According to r²SCAN+rVV10, a bilayer of InSe (remark: this method failed a lab check: work of separation) has an ideal work of separation of 0.241 J m-2.
According to hybrid DFT (HSE06), M-LiTa₃O₈ has a theoretical energy band gap of 5.0 eV.